Nb2N [P-3m1] by DFT (LDA) → unit cell volume (Z = 1) 39.77 Å³